crystal	symmetry	system	theory	remark	result
InN	F-43m, #216	In_N	r2SCAN with HSE06 band edges	further charges may be stable	charge-state transition level (4+/3+) referenced to the VBM 0.38 eV; charge-state transition level (4+/3+) under the CBM 0.09 eV; charge-state transition level (3+/2+) referenced to the VBM 0.42 eV; charge-state transition level (3+/2+) under the CBM 0.05 eV; charge-state transition level (2+/+) referenced to the VBM 0.45 eV; charge-state transition level (2+/+) under the CBM 0.02 eV
MgBe2Te3	Cc	interstitial Mg	hybrid DFT (HSE06)	-	charge-state transition level (2+/+) referenced to the VBM 1.98 eV; charge-state transition level (2+/+) under the CBM 0.77 eV